Calculated properties

[DFT-r2SCAN] monoclinic Nd₄Cu₂O₇ [C2/m, no. 12]: electron density of states mass = 0.50 m_e, effective density of conduction states at 300 K = 8.7e+18 per cm³, distance to the next conduction band = 1.04 eV, hole mass = 3.2 m_e, hole density of states mass = 6.6 m_e, effective density of valence states at 300 K = 4.2e+20 per cm³
[DFT-r2SCAN] Sc5Sb3 [Pnma], (011) surface, ending in Sb over Sc: work function = 3.41 eV